Compound	Symmetry	Method	Field gradient Vzz (Hf) [×10²¹ V/m²]	Field gradient's asymmetry (Hf)	Quadrupole coupling size (Hf) [MHz]	Highest NQR line (Hf) [MHz]	Field gradient Vzz (N) [×10²¹ V/m²]	Field gradient's asymmetry (N)
Hf2N (dihafnium nitride)	I4_1/amd	r²SCAN	22.2	0.64	1805	370	0.60	0.00